DFT results

With PBEsol+U+D3(BJ), we obtain for elpasolite Cl$_{6}$Cs$_{2}$NaTb (remark: doubtful) a direction-averaged hole mass m$_{h}$ (harmonic mean) of 1.662 m_e.